Calculated properties

Within DFT-r2SCAN, rhombohedral intermetallic SrCaAuGa in R3m (lattice parameters set to SrCaRhGa values) is found to have an ab-plane electron-phonon resistivity at 300 K of 38.90 μΩ·cm, a ρ<sub>ph</sub>(300 K) along c of 93.42 μΩ·cm, an electron-phonon coupling constant λ of 0.677 and an electron mean free path λ (300 K) of 3.689 nm.
Within DFT-r2SCAN, tetragonal Ca<sub>4</sub>GeP in P4/mmm is found to have an ab-plane electron-phonon resistivity at 300 K of 59.57 μΩ·cm, a ρ<sub>ph</sub>(300 K) along c of 46.57 μΩ·cm, an electron-phonon coupling constant λ of 0.295 and an electron mean free path λ (300 K) of 5.870 nm.
Within DFT-PBEsol, hexagonal intermetallic Ti<sub>2</sub>ZnAl<sub>3</sub> in P6<sub>3</sub>/mmc (lattice parameters set to Sc<sub>2</sub>ZnAl<sub>3</sub> values) is found to have an ab-plane electron-phonon resistivity at 300 K of 67.06 μΩ·cm, a ρ<sub>ph</sub>(300 K) along c of 53.42 μΩ·cm, an electron-phonon coupling constant λ of 0.271 and an electron mean free path λ (300 K) of 4.257 nm.